* hexagonal Os3Mo2Si (P63/mmc, hexagonal): LDA cell volume V (12 atoms) 171.5 Å³, volume per atom 14.29 Å³
* tetragonal Sn3NiLa (I4mm, tetragonal): r2SCAN cell volume V 240.7 Å³, number of formula units Z 2
* monoclinic Ta7Se12 (C2/m, monoclinic): r²SCAN+D3(BJ) cell volume V (38 atoms) 794.5 Å³
* tetragonal Na4SeS (P4/mmm, tetragonal): PBEsol cell volume V 145.5 Å³, number of formula units Z 1
* Cu2ZnSnSe2S2 (Cmm2): MACE-MPA-0 (machine-learned potential) cell volume V (Z = 2) 353.7 Å³, volume per atom 22.11 Å³
* trigonal InGeP (P3m1, trigonal): PBEsol cell volume V 147.5 Å³, number of atoms in the cell 6
* tetragonal Hf3Ba4Se10 (I4/mmm, tetragonal): SevenNet-l3i5 (machine-learned potential) cell volume V 1020 Å³, number of formula units Z 2
* trigonal Al5InAs6 (P3m1, trigonal): PET-OMat-S (machine-learned potential) cell volume V 293.7 Å³, number of formula units Z 1
* tetragonal GeBi2Se2Te2 (I-4m2, tetragonal): r2SCAN cell volume V (14 atoms) 436.1 Å³
* Ti8Al4C3O (P-3m1): r2SCAN cell volume V 217.9 Å³, number of formula units Z 1
* tetragonal Bi2PbTe4 (I-4m2, tetragonal): PBEsol cell volume V 495.5 Å³, number of atoms in the cell 14, volume per atom 35.39 Å³
* Mg2VO3 (Immm): HSE06 cell volume V (Z = 2) 114.0 Å³
* trigonal MgBaO2 (P3121, trigonal): CAM-B3LYP cell volume V 204.0 Å³, number of atoms in the cell 12, volume per atom 17.00 Å³
* orthorhombic Hf2InKSe6 (Amm2, orthorhombic): PET-OMat-S (machine-learned potential) cell volume V 587.5 Å³, number of formula units Z 2
* orthorhombic Ag2Mg2SrBa (Cmcm, orthorhombic): PET-MAD-S 1.6 (machine-learned potential) cell volume V 713.7 Å³, number of formula units Z 4
* rhombohedral Al2BiLaO6 (R3, rhombohedral): HSE06 cell volume V (hexagonal axes, Z = 3) 326.7 Å³, volume per atom 10.89 Å³
* CsCl-type AgLi (Pm-3m, cubic): PBE cell volume V (Z = 1) 31.97 Å³, volume per atom 15.99 Å³
* tetragonal PbLa4Sb2 (I-42d, tetragonal): SevenNet-0 (machine-learned potential) cell volume V (Z = 4) 935.7 Å³, volume per atom 33.42 Å³
* tetragonal CaLi2 (I4/mmm, tetragonal): r2SCAN cell volume V 170.5 Å³, number of formula units Z 2
* HfTi4C2N3 (C2/m): r2SCAN cell volume V (Z = 2) 204.7 Å³
* Sr3AgAl3 (C2/m): r2SCAN cell volume V (28 atoms) 831.0 Å³, volume per atom 29.68 Å³
* sulvanite-type Cu3TaS4 (P-43m): PET-OMat-S+D3(BJ) (machine-learned potential) cell volume V 157.5 Å³, number of atoms in the cell 8
* tetragonal Al4C2SSe (I-4, tetragonal): vdW-DF3-opt2 cell volume V (16 atoms) 255.5 Å³, volume per atom 15.97 Å³
* hcp Cu (P63/mmc): HSE06 cell volume V (2 atoms) 23.99 Å³, volume per atom 12.00 Å³